DFT results

Calculations on Sr₂AlSnTe₅ (#36) with r2SCAN+rVV10 yield a number of 5p electrons per tellurium atom in filled states of 4.8 and an EF-referenced center of mass of the occupied Te 5p partial DOS of -2.28 eV.

Calculations on Y₂IrGa₂ (#12) with r2SCAN yield a number of 4p electrons per gallium atom in filled states of 2.4 and an EF-referenced center of mass of the occupied Ga 4p partial DOS of -2.33 eV.